CsCl-type RuAl | DFT-HSE06 | unit-cell volume: 26.23 Å³ | number of atoms in the cell: 2 | volume per atom: 13.12 Å³
La4Cu3O4S4 (I-42m) | DFT-r2SCAN | conventional cell volume: 533.4 Å³ | number of atoms in the cell: 30